Simulation summary

KZn2(HPO4)(PO4) [P-1] was studied in r2SCAN, where its field gradient Vzz (K) equals -1.53 ×10²¹ V/m², its field gradient's asymmetry (K) equals 0.64, its quadrupole coupling size (K) equals 2.22 MHz, its highest NQR line (K) equals 1.19 MHz, its field gradient Vzz (H) equals 2.67 ×10²¹ V/m² and its field gradient's asymmetry (H) equals 0.13.